Computed values

Crystal  Symmetry  Case  Functional  Remark  Result
AgAuTe4  #13  conduction electrons  r2SCAN with spin–orbit coupling  The undoped crystal's own electrons and holes change the coefficient by 10 μV/K or more up to 10¹⁹ per cm³ at 300 K, up to 10²⁰ at 600 K and up to 10²⁰ at 900 K, and the second set's often at heavier doping and lower temperature too. Those values, of which some even have their sign reversed, hang on the overlap, and on giving electrons and holes the same relaxation time. r2SCAN can close a real gap. HSE06 gives these bands a gap of 0.05 eV  thermopower at 900 K for a doping level of 1e+18 cm⁻³ -10 μV K⁻¹; thermopower at 900 K for a doping level of 1e+19 cm⁻³ -15 μV K⁻¹; thermopower at 900 K for a doping level of 1e+20 cm⁻³ -62 μV K⁻¹; thermopower at 900 K for a doping level of 1e+21 cm⁻³ -93 μV K⁻¹
Li3NdEr2Se6  #12  -  r2SCAN  4f levels left out  calculated lowest direct bandgap 2.45 eV